Computed values

r2SCAN+rVV10 predicts that a barium tritelluride (101) (P-42_1m)/beryllium selenide (110) (F-43m) junction has a work of separation of 0.33 J/m^2, a shortest film–substrate distance of 2.49 Å and an interfacial dipole energy of -0.33 eV.
r2SCAN+rVV10 gives P63/mmc AuSn(10-10) on I-42m Cu2HgGeS4(001) (remark: this method failed a lab check: work of separation) a work of separation of 0.61 J/m^2.